According to r2SCAN meta-GGA, Be4Si in I4/m, #87 has a majority-minus-minority spin polarisation of the current of 0.00 %, a lowest Drude plasma frequency in any crystal direction of 10.18 eV, a max. eigenvalue of the ωp tensor of 10.78 eV, a product of bulk resistivity and electron mean free path of 5.5 10⁻¹⁶ Ω m², a best-axis ρλ product of 5.2 10⁻¹⁶ Ω m² and a worst-axis ρλ product of 5.7 10⁻¹⁶ Ω m². At the r2SCAN meta-GGA level, Cu3As in Pm-3m, #221 shows a majority-minus-minority spin polarisation of the current of 0.00 %, a lowest Drude plasma frequency in any crystal direction of 7.54 eV, a max. eigenvalue of the ωp tensor of 7.54 eV, a product of bulk resistivity and electron mean free path of 8.9 10⁻¹⁶ Ω m², a best-axis ρλ product of 8.9 10⁻¹⁶ Ω m² and a worst-axis ρλ product of 8.9 10⁻¹⁶ Ω m². At the r2SCAN+rVV10 level, YBeGe2 in Cmcm, #63 shows a majority-minus-minority spin polarisation of the current of 0.00 %, a root mean square Fermi velocity of 8.69 10⁵ m/s, a lowest Drude plasma frequency in any crystal direction of 2.30 eV, a product of bulk resistivity and electron mean free path of 14.8 10⁻¹⁶ Ω m², a best-axis ρλ product of 8.0 10⁻¹⁶ Ω m² and a worst-axis ρλ product of 58.1 10⁻¹⁶ Ω m². At the r2SCAN meta-GGA level, Cu3Ga3Al in P-3m1, #164 shows a majority-minus-minority spin polarisation of the current of 0.00 %, a lowest Drude plasma frequency in any crystal direction of 5.48 eV, a max. eigenvalue of the ωp tensor of 7.29 eV, a product of bulk resistivity and electron mean free path of 11.0 10⁻¹⁶ Ω m², a best-axis ρλ product of 9.6 10⁻¹⁶ Ω m² and a worst-axis ρλ product of 15.8 10⁻¹⁶ Ω m². According to r2SCAN meta-GGA, ordered Mg0.25Zn0.75Au in Im-3m, #229 has a majority-minus-minority spin polarisation of the current of 0.00 %, a lowest Drude plasma frequency in any crystal direction of 8.84 eV, a max. eigenvalue of the ωp tensor of 8.84 eV, a product of bulk resistivity and electron mean free path of 9.3 10⁻¹⁶ Ω m², a best-axis ρλ product of 9.3 10⁻¹⁶ Ω m² and a worst-axis ρλ product of 9.3 10⁻¹⁶ Ω m². According to r2SCAN meta-GGA, DyNiGa4 in Cmcm, #63 has a majority-minus-minority spin polarisation of the current of 0.00 %, a lowest Drude plasma frequency in any crystal direction of 3.62 eV, a max. eigenvalue of the ωp tensor of 5.52 eV, a product of bulk resistivity and electron mean free path of 16.2 10⁻¹⁶ Ω m², a best-axis ρλ product of 13.0 10⁻¹⁶ Ω m² and a worst-axis ρλ product of 25.5 10⁻¹⁶ Ω m². According to r2SCAN meta-GGA, η2-CuAl in C2/m has a majority-minus-minority spin polarisation of the current of 0.00 %, a lowest Drude plasma frequency in any crystal direction of 5.78 eV, a max. eigenvalue of the ωp tensor of 7.15 eV, a product of bulk resistivity and electron mean free path of 12.4 10⁻¹⁶ Ω m², a best-axis ρλ product of 11.0 10⁻¹⁶ Ω m² and a worst-axis ρλ product of 16.2 10⁻¹⁶ Ω m². At the r2SCAN meta-GGA level, Pt2Au4Ge in I4/mmm, #139 shows a majority-minus-minority spin polarisation of the current of 0.00 %, a lowest Drude plasma frequency in any crystal direction of 5.86 eV, a max. eigenvalue of the ωp tensor of 7.12 eV, a product of bulk resistivity and electron mean free path of 11.5 10⁻¹⁶ Ω m², a best-axis ρλ product of 11.3 10⁻¹⁶ Ω m² and a worst-axis ρλ product of 11.6 10⁻¹⁶ Ω m². At the r2SCAN meta-GGA level, Y2MgAu6 in I4/mmm, #139 shows a majority-minus-minority spin polarisation of the current of 0.00 %, a lowest Drude plasma frequency in any crystal direction of 4.92 eV, a max. eigenvalue of the ωp tensor of 5.17 eV, a product of bulk resistivity and electron mean free path of 15.7 10⁻¹⁶ Ω m², a best-axis ρλ product of 15.4 10⁻¹⁶ Ω m² and a worst-axis ρλ product of 16.4 10⁻¹⁶ Ω m². At the r2SCAN meta-GGA level, W2Si in Fddd, #70 shows a majority-minus-minority spin polarisation of the current of 0.00 %, a lowest Drude plasma frequency in any crystal direction of 2.72 eV, a max. eigenvalue of the ωp tensor of 3.95 eV, a product of bulk resistivity and electron mean free path of 18.8 10⁻¹⁶ Ω m², a best-axis ρλ product of 14.1 10⁻¹⁶ Ω m² and a worst-axis ρλ product of 26.3 10⁻¹⁶ Ω m². At the r2SCAN+rVV10 level, Bi3InTe4 in Pm, #6 shows a majority-minus-minority spin polarisation of the current of 0.00 %, a root mean square Fermi velocity of 3.10 10⁵ m/s, a lowest Drude plasma frequency in any crystal direction of 0.69 eV, a product of bulk resistivity and electron mean free path of 164.8 10⁻¹⁶ Ω m², a best-axis ρλ product of 132.8 10⁻¹⁶ Ω m² and a worst-axis ρλ product of 300.8 10⁻¹⁶ Ω m².